crystal  symmetry  case  method  remark  highest Γ-point phonon frequency [1/cm]
CdCN2  No. 166  -  PBEsol  without LO-TO splitting  2042
TaNiSi  No. 216  +2% (001) biaxial strain, out-of-plane dimension fixed  r2SCAN  without LO-TO splitting  294